First-principles data

Calculations on Mn1 Ni2 O8 Pt1 (P2/m) with r²SCAN+U yield a first-neighbor distance r(Mn–O) of 1.89 Å, a first-neighbor distance r(Ni–O) of 1.90 Å and a first-neighbor distance r(Pt–O) of 1.92 Å.

With r²SCAN, we obtain for Ba1 Mg2 Sc1 (P4/mmm) a first-neighbor distance r(Sc–Mg) of 3.15 Å and a first-neighbor distance r(Ba–Mg) of 3.77 Å.

Calculations on Al4 Hf1 Ni1 (Cmcm) with r²SCAN yield a first-neighbor distance r(Ni–Al) of 2.30 Å, a minimum Al–Al interatomic distance of 2.58 Å and a first-neighbor distance r(Hf–Al) of 2.82 Å.

Calculations on F7 Pt1 Sc1 (P2₁/c) with r²SCAN yield a first-neighbor distance r(Pt–F) of 1.92 Å and a first-neighbor distance r(Sc–F) of 2.01 Å.

Calculations on Y2Sc5Zr (Pbam) with r²SCAN yield a first-neighbor distance r(Y–Sc) of 3.26 Å and a first-neighbor distance r(Sc–Zr) of 3.28 Å.

Calculations on Ga1 Mo1 O5 Sr1 (C2/c) with r²SCAN+U yield a first-neighbor distance r(Ga–O) of 1.83 Å, a first-neighbor distance r(Mo–O) of 1.93 Å and a first-neighbor distance r(Sr–O) of 2.48 Å.

Calculations on Ce1 Ho2 Rb3 S6 (C2/m) with r²SCAN+rVV10 yield a first-neighbor distance r(Ho–S) of 2.76 Å, a first-neighbor distance r(Ce–S) of 2.85 Å and a first-neighbor distance r(Rb–S) of 3.26 Å.

With r²SCAN+rVV10, we obtain for Bi2 Cs2 Se5 Zn1 (Pnma) a first-neighbor distance r(Zn–Se) of 2.46 Å, a first-neighbor distance r(Bi–Se) of 2.77 Å and a first-neighbor distance r(Cs–Se) of 3.51 Å.

With r²SCAN+U, we obtain for CuCoF5 (C2/c) a first-neighbor distance r(Co–F) of 1.86 Å and a first-neighbor distance r(Cu–F) of 1.89 Å.

With r²SCAN+rVV10, we obtain for Na2 Pa1 S6 U2 (C2/m) a first-neighbor distance r(Pa–S) of 2.73 Å, a first-neighbor distance r(U–S) of 2.79 Å and a first-neighbor distance r(Na–S) of 2.90 Å.

Calculations on Bi1 In6 Sn1 (P4/mmm) with r²SCAN yield a minimum In–In interatomic distance of 3.18 Å, a first-neighbor distance r(In–Bi) of 3.21 Å and a first-neighbor distance r(In–Sn) of 3.21 Å.

With r²SCAN, we obtain for AgAl3 (P2/c) a first-neighbor distance r(Ag–Al) of 2.81 Å and a minimum Al–Al interatomic distance of 2.82 Å.